Calculated properties

r²SCAN gives AgAl with 2 of 10 Ag atoms replaced by Au and 2 of 10 Al atoms by Sb (remark: it fails the test of stability) a relative volume change upon formation from the pure elements of -2.33 %, an energy of formation ΔEf of 0.0114 eV/atom and a signed distance to the convex hull of competing phases (negative if stable) of 0.22 eV/atom.
PBEsol predicts that InGa2Sb3 (space group Imm2) has a lowest zone-centre optic mode frequency (negative when imaginary) of 43.08 cm⁻¹, a directionally averaged linear coefficient of thermal expansion (CTE) at room temperature of 6.157 ppm/K, a Grüneisen γ(300 K) of 0.684, a heat capacity at constant pressure (300 K) of 144.18 J/(mol K) and a 298.15 K entropy of 244.62 J/(mol K).
PBEsol+DMFT gives La2Ni8AlSi (space group Immm) an electronic specific heat coefficient of 22.99 mJ/(mol K²).
r²SCAN gives Sc4Pt5Zn (space group P4/mmm) an energy above hull (E_hull) of 25 meV per atom, an atomisation energy per atom of 5.79 eV atom⁻¹, an electronic density of states at the Fermi level N(EF) of 0.47 per eV per atom, a band-structure Sommerfeld coefficient γ_band of 11.1 mJ/(mol K²), a volumetric mass density of 11.92 g/cc and an E_form (SOC) of -1.158 eV atom⁻¹.
PBEsol+DMFT predicts that anti-CdI2-type dititanium oxide (Ti2O) (space group P-3m1) (uniaxial [0001] strain of +1%, laterally clamped) has an electronic specific heat coefficient of 3.048 mJ/(mol K²).
r²SCAN predicts that Sc5Mg2RuRh2 (space group P4/mbm) has an energy above hull (E_hull) of 87 meV per atom, an atomisation energy per atom of 4.60 eV atom⁻¹, an electronic density of states at the Fermi level N(EF) of 0.60 per eV per atom, a band-structure Sommerfeld coefficient γ_band of 14.3 mJ/(mol K²) and a volumetric mass density of 4.82 g/cc.
r²SCAN gives CuCrGeS4 (space group Imma) a phonon entropy at 50 K of 11.2 J/(mol K), a phonon entropy at 100 K of 46.2 J/(mol K), a phonon entropy at 200 K of 121.1 J/(mol K), a phonon entropy at 298 K of 179.9 J/(mol K), a phonon entropy at 600 K of 294.0 J/(mol K) and a phonon entropy at 1000 K of 381.5 J/(mol K).
PBEsol+DMFT predicts that TiTe2 (titanium ditelluride) (space group P63/mmc) has an electronic specific heat coefficient of 3.969 mJ/(mol K²).
r2SCAN, quasi-harmonic to first order, at constant pressure, with the electrons' part, if any predicts that ScCr(BO3)2 (space group R-3) has a Cp(300 K) from r2SCAN of 153 J/(mol K).
r²SCAN gives CaRhGe2 (space group Immm) an energy above hull (E_hull) of 73 meV per atom, an atomisation energy per atom of 4.50 eV atom⁻¹, an electronic density of states at the Fermi level N(EF) of 0.50 per eV per atom, a band-structure Sommerfeld coefficient γ_band of 4.76 mJ/(mol K²) and a volumetric mass density of 6.21 g/cc.
PBEsol+DMFT gives Ti2WB2 (space group P4/mbm) an electronic specific heat coefficient of 5.545 mJ/(mol K²).
r²SCAN predicts that CoPtCuGa (space group F-43m) has an energy above hull (E_hull) of 78 meV per atom, an atomisation energy per atom of 4.56 eV atom⁻¹, an electronic density of states at the Fermi level N(EF) of 0.32 per eV per atom, a band-structure Sommerfeld coefficient γ_band of 3.04 mJ/(mol K²), a volumetric mass density of 12.29 g/cc and an E_form (SOC) of -0.264 eV atom⁻¹.